Formula	Functional	Remark	Result
tantalum strontium oxide glass (Sr/(Ta+Sr) = 0.28)	r2SCAN with HSE06's shift	a learned potential made the glass	calculated optical band gap (Tauc) 4.839 eV; n (λ = 633 nm) 1.996
IWO glass (In:W = 88:12)	r2SCAN with HSE06's shift	a learned potential made the glass	calculated optical band gap (Tauc) 2.833 eV; n (λ = 633 nm) 2.114
hafnium silicon oxide glass (Hf0.75Si0.25O2)	r2SCAN with HSE06's shift	a learned potential made the glass	calculated optical band gap (Tauc) 5.694 eV; n (λ = 633 nm) 1.941
hafnium lanthanum titanium silicon oxide glass (La/(Hf+La+Ti+Si) = 0.23, Ti/(Hf+La+Ti+Si) = 0.22, Si/(Hf+La+Ti+Si) = 0.09)	r2SCAN with HSE06's shift	a learned potential made the glass	calculated optical band gap (Tauc) 4.444 eV; n (λ = 633 nm) 2.109
amorphous Nb65Ti35 oxide	r2SCAN with HSE06's shift	a learned potential made the glass	calculated optical band gap (Tauc) 4.119 eV; n (λ = 633 nm) 2.248
amorphous Ta92Nb8 oxide	r2SCAN with HSE06's shift	a learned potential made the glass	calculated optical band gap (Tauc) 4.553 eV; n (λ = 633 nm) 2.102
SiBaAlON glass (14.9 at.% Si, 14.1 at.% Ba, 13.6 at.% Al, 43.6 at.% O and 13.8 at.% N)	r2SCAN with HSE06's shift	a learned potential made the glass	calculated optical band gap (Tauc) 4.712 eV; n (λ = 633 nm) 1.768
silicon yttrium strontium oxide glass (Y/(Si+Y+Sr) = 0.24, Sr/(Si+Y+Sr) = 0.08)	r2SCAN with HSE06's shift	a learned potential made the glass	calculated optical band gap (Tauc) 6.564 eV; n (λ = 633 nm) 1.633
tantalum hafnium oxide glass (Ta0.76Hf0.24O2.38)	r2SCAN with HSE06's shift	a learned potential made the glass	calculated optical band gap (Tauc) 4.769 eV; n (λ = 633 nm) 2.102
Se-Ge-Te-As glass (28 at.% Ge, 20 at.% Te and 6 at.% As, balance Se)	r2SCAN with HSE06's shift	a learned potential made the glass; this method failed a lab check: Tauc gap, between like materials	calculated optical band gap (Tauc) 1.03 eV
amorphous Si70B19Zr11 oxynitride with 12% N	r2SCAN with HSE06's shift	a learned potential made the glass	calculated optical band gap (Tauc) 5.218 eV; n (λ = 633 nm) 1.586
aluminum potassium yttrium oxide glass (K/(Al+K+Y) = 0.26, Y/(Al+K+Y) = 0.18)	r2SCAN with HSE06's shift	a learned potential made the glass	calculated optical band gap (Tauc) 5.238 eV; n (λ = 633 nm) 1.646
germanium zirconium niobium silicon oxide glass (Zr/(Ge+Zr+Nb+Si) = 0.31, Nb/(Ge+Zr+Nb+Si) = 0.18, Si/(Ge+Zr+Nb+Si) = 0.07)	r2SCAN with HSE06's shift	a learned potential made the glass	calculated optical band gap (Tauc) 4.755 eV; n (λ = 633 nm) 1.918
titanium hafnium niobium oxide glass (Hf/(Ti+Hf+Nb) = 0.34, Nb/(Ti+Hf+Nb) = 0.21)	r2SCAN with HSE06's shift	a learned potential made the glass	calculated optical band gap (Tauc) 4.215 eV; n (λ = 633 nm) 2.264
Te-Se-Ge glass (27 at.% Se and 20 at.% Ge, balance Te)	r2SCAN with HSE06's shift	a learned potential made the glass; this method failed a lab check: Tauc gap, between like materials	calculated optical band gap (Tauc) 0.957 eV
Se-Ge-As-Sb glass (28 at.% Ge, 26 at.% As and 15 at.% Sb, balance Se)	r2SCAN with HSE06's shift	a learned potential made the glass; this method failed a lab check: Tauc gap, between like materials	calculated optical band gap (Tauc) 0.707 eV
tantalum lead oxide glass (Ta0.93Pb0.07O2.395)	r2SCAN with HSE06's shift	a learned potential made the glass	calculated optical band gap (Tauc) 4.616 eV; n (λ = 633 nm) 2.105
silicon titanium aluminum zinc oxide glass (Ti/(Si+Ti+Al+Zn) = 0.22, Al/(Si+Ti+Al+Zn) = 0.14, Zn/(Si+Ti+Al+Zn) = 0.11)	r2SCAN with HSE06's shift	a learned potential made the glass	calculated optical band gap (Tauc) 4.48 eV; n (λ = 633 nm) 1.714
amorphous Al70Ta30 oxide	r2SCAN with HSE06's shift	a learned potential made the glass	calculated optical band gap (Tauc) 4.967 eV; n (λ = 633 nm) 1.844
tin tungsten indium oxide glass (W/(Sn+W+In) = 0.13, In/(Sn+W+In) = 0.12)	r2SCAN with HSE06's shift	a learned potential made the glass	calculated optical band gap (Tauc) 2.935 eV; n (λ = 633 nm) 2.078
amorphous Si51B31Al18 oxide	r2SCAN with HSE06's shift	a learned potential made the glass	calculated optical band gap (Tauc) 7.323 eV; n (λ = 633 nm) 1.468
amorphous Al71Si29 oxynitride with 43% N	r2SCAN with HSE06's shift	a learned potential made the glass	calculated optical band gap (Tauc) 4.686 eV; n (λ = 633 nm) 1.841
lanthanum aluminum strontium silicon oxide glass (Al/(La+Al+Sr+Si) = 0.23, Sr/(La+Al+Sr+Si) = 0.16, Si/(La+Al+Sr+Si) = 0.07)	r2SCAN with HSE06's shift	a learned potential made the glass	calculated optical band gap (Tauc) 5.376 eV; n (λ = 633 nm) 1.917
SiAlON glass (25.6 at.% Si, 11.5 at.% Al, 52.3 at.% O and 10.7 at.% N)	r2SCAN with HSE06's shift	a learned potential made the glass	calculated optical band gap (Tauc) 5.890 eV; n (λ = 633 nm) 1.616